First-principles data

crystal  symmetry  case  functional  remark  result  experimental value
LiPt7  Fm-3m, cubic  (110) surface plane  r²SCAN  -  surface energy γ 1.95 J m-2  -
Y3Ru4Ga4  I-43m, cubic  -  r²SCAN  -  principal component of the electric field gradient at the yttrium site -13.4 ×10²¹ V/m²; η_Q(Y) 0.00; principal component of the electric field gradient at the ruthenium site -4.37 ×10²¹ V/m²; η_Q(Ru) 0.00; magnitude of e²qQ/h at the Ru site 48.6 MHz; highest Ru NQR frequency 14.6 MHz  -
rock-salt EuSe  Fm-3m, cubic  -  r2SCAN0  -  calculated E_g 2.47 eV  optical gap = 1.8 eV (cubic, 4f-5d transition, optical spectroscopy)
AuSnAs  C2, monoclinic  -  r2SCAN + spin-orbit coupling  The undoped crystal's own electrons and holes change the coefficient by 10 μV/K or more up to 10¹⁹ per cm³ at 300 K, up to 10²⁰ at 600 K and up to 10²⁰ at 900 K, and the second set's often at heavier doping and lower temperature too. Those values, of which some even have their sign reversed, hang on the gap, and on giving electrons and holes the same relaxation time. r2SCAN usually makes a gap too narrow. HSE06 gives these bands a gap of 0.14 eV  intrinsic thermopower at 300 K with a scattering rate proportional to the density of states 22 μV K⁻¹; intrinsic thermopower at 600 K with a scattering rate proportional to the density of states 17 μV K⁻¹; intrinsic thermopower at 900 K with a scattering rate proportional to the density of states 15 μV K⁻¹  -
KPdAsS4  I4/mcm, tetragonal  -  r2SCAN+rVV10  -  electron eff. mass (ab plane) 1.0 m₀; electron mass parallel to the c-axis 0.37 m₀  -
R3m GeTe(11-20)/F-43m ZnS(110)  -  -  r2SCAN+rVV10  -  work of separation 0.27 J m-2; minimum interfacial distance 2.65 Å; potential step due to the interface dipole -0.32 eV  -
Rb2TbDyS4  P2/m, monoclinic  -  r2SCAN+rVV10  4f levels left out  E above hull 0.0 meV/atom; calculated density 4.77 g/cm³  -
CaGa2O4  P21/c  -  r²SCAN  -  modulus of elasticity in shear 40.8 GPa; E-modulus 105 GPa; Poisson's ratio 0.29; calculated density 4.37 g/cm³; K 82.6 GPa; A_U 0.30  -
Ba2NiIrO6  Fm-3m  -  r2SCAN+U and HSE06  -  band center of the strongest IR absorption 573 1/cm; intensity of the strongest infrared line 4970 km/mol; sum of IR intensities 9621 km/mol; highest polar longitudinal optical phonon frequency 690 1/cm  -
defect chalcopyrite ZnAl2Se4  -  at 600 kelvin  r²SCAN  -  median heat-carrier MFP 57 nm; median v_g (heat carriers) 2.4 km s⁻¹; median heat-carrier lifetime 22 ps  -
Ba3Gd(BO3)3  R-3, rhombohedral  -  HSE06  -  calculated direct gap E_g^dir 6.33 eV  -
YbAgO2  R-3m, rhombohedral  at 300 kelvin  r²SCAN  -  third-order anharmonic force in classically sampled thermal configurations as a percent of the harmonic force 20; percent 4-phonon contribution to τ⁻¹ of heat-carrying phonons 29; coherence contribution to lattice thermal conductivity in percent 0.00  -
CaY3Se4  I4/mmm, tetragonal  -  r²SCAN  -  mean atoms-in-molecules (AIM) basin volume for Ca 13.2 Å3; mean atoms-in-molecules (AIM) basin volume for Y 16.4 Å3; mean atoms-in-molecules (AIM) basin volume for Se 32.9 Å3  -
Ag2TaSe4  P-42m  -  r2SCAN+rVV10  -  ΔE_f -0.37 eV atom⁻¹  -
SrPtSb2  P21/m  -  r2SCAN+rVV10  -  reflectivity for light of wavelength 450 nm 44 %; reflectivity for light of wavelength 550 nm 45 %; reflectivity for light of wavelength 633 nm 48 %; reflectivity for light of wavelength 650 nm 49 %  -
full-Heusler NbFe2Al  Fm-3m  +2% biaxial strain in the (110) plane  vdW-DF  -  atomic volume 13.8 Å^3/atom  -
CuNi2(PO4)2  P-1, triclinic  -  r2SCAN+U  -  magnitude of e²qQ/h at the Ni site 15.0 MHz; highest Ni NQR frequency 7.51 MHz; principal component of the electric field gradient at the phosphorus site -2.30 ×10²¹ V/m²; η_Q(P) 0.36  -
MgZn3O4  Cm, monoclinic  -  r²SCAN  -  one-dimensional rms displacement of Mg atoms at 0 K 0.050 Å; one-dimensional rms displacement of Zn atoms at 0 K 0.043 Å; one-dimensional rms displacement of O atoms at 0 K 0.054 Å  -
MnNi5Si  P4/mmm  -  r²SCAN  -  reflectance trough wavelength 670 nm; reflectance at the local minimum of the reflection spectrum 57 %  -
Cd5Se4S  P3m1, trigonal  V(Se), 1b site at fractional coordinates 1/3, 2/3, 0.82, optimal growth conditions for forming this defect  r2SCAN+rVV10 with HSE06 band edges  further charges may be stable  formation energy with the Fermi level at midgap 1.16 eV  -
SrSn3Br8  R-3m, rhombohedral  -  r2SCAN+rVV10  -  modulus of elasticity in shear 7.3 GPa; E-modulus 19.2 GPa; Poisson's ratio 0.31; calculated density 4.35 g/cm³; K 16.0 GPa; A_U 0.61  -
Ca2SnGeAs4  I-4  -  PBEsol  without LO-TO splitting  ω_max(Γ) 273 1/cm  -
KMnF3  Pnma, orthorhombic  -  HSE06  -  calculated direct gap E_g^dir 5.33 eV  -
Fm-3m RbI(110) on top of Ima2 Ca2Al2O5(010)  -  -  r2SCAN+rVV10 with HSE06 band edges  -  valence-band edge of RbI above that of Ca2Al2O5 -0.139 eV; conduction-band edge of RbI above that of Ca2Al2O5 -0.822 eV  -
La4Ni3FeO12  P-1, triclinic  -  r2SCAN+U  -  magnetization 0.40 T; spin polarization at the Fermi level 100 %  -
BeIn2O4  Pnma, orthorhombic  -  r²SCAN  -  atomic volume 11.8 Å^3/atom  -
Cd3Zn2Se3Te2  R3m, rhombohedral  -  MACE-MPA-0 (machine-learned potential)  -  lowest optical-branch frequency at the BZ center (negative for an imaginary mode) -57.67 1/cm  -
Sc3CuC2  P63/mmc, hexagonal  -  r²SCAN  -  DOS at the Fermi level 0.056 per eV per atom  -
BaMn4O8  I4/m  -  HSE06  -  calculated E_g 0.00 eV  -
Hf2Pd  I4/mcm  -  MACE-MPA-0 (machine-learned potential)  -  ΔE_f -0.45 eV atom⁻¹  -
Sn7Si  R3m, rhombohedral  (11-20) plane strained biaxially by +0.75%  HSE06  -  density of states within about 0.2 eV of the Fermi energy 0.031 states/eV per atom; energy difference ΔE with respect to the unstrained lattice 1.138 meV/atom; average in-plane stress (σ_xx + σ_yy)/2 (tensile > 0) 0.734 GPa  -
barium fluorapatite (Ba5(PO4)3F)  -  (11-20) surface plane, terminated by a half-occupied layer of Ba4F2 over O  r²SCAN  -  surface energy γ 0.74 J m-2  -